compound; space group; functional; result
cubic spinel CdIn2O4; -; r²SCAN; "unit cell volume 779.0 Å³; number of formula units Z 8"
niobium carbide NbC; P-6m2; r²SCAN; "volume of the conventional unit cell (Z = 1) 23.20 Å³; volume per atom 11.60 Å³"
potassium tantalum molybdenum oxide KTaMoO6; P2; HSE06; "conventional cell volume (Z = 5) 605.2 Å³; volume per atom 13.45 Å³"
Sr2PbB3P3O15; C2; PBEsol; "conventional cell volume 559.7 Å³; number of formula units Z 2"
Li2CO3; Cc; r²SCAN; volume of the unit cell (24 atoms) 262.8 Å³
calcium cadmium zinc telluride CaCd2Zn2Te5; R3m; LDA; "unit-cell volume (hexagonal axes, 30 atoms) 969.0 Å³; volume per atom 32.30 Å³"
HgCdTe2; Pna21; HSE06+D3; "volume of the conventional unit cell 535.8 Å³; number of atoms in the cell 16"
potassium mercury telluride KHgTe; C2/m; PBEsol; unit cell volume (12 atoms) 417.1 Å³